Simulation summary

Within DFT-r2SCAN, the Ti-Ni-Cu-Zn compound TiNiCuZn in F4̄3m, #216 is found to have a real permittivity ε′ at 633 nm of 9.3 and an imaginary part of the dielectric constant at a wavelength of 633 nm of 21.

Within DFT-r2SCAN, the La-Pd-In-Ga compound LaPdIn₄Ga₂ in P4/mmm, #123 is found to have a formation energy from the elements of -0.54 eV per atom.

the Sc-Rh-Pt-Ga compound Sc₃Rh₂PtGa₃ in P6̄2m, #189 was studied in DFT-r2SCAN, where its ε_2^inter(0.5 eV) equals 70, its ε_2^inter(0.75 eV) equals 55, its ε_2^inter(1 eV) equals 45, its ε_2^inter(1.25 eV) equals 26, its ε_2^inter(1.5 eV) equals 19 and its ε_2^inter(2 eV) equals 15.

Within r2SCAN+U, TiNbO₃N in C2/m, #12 is found to have a static dielectric constant of 43.0.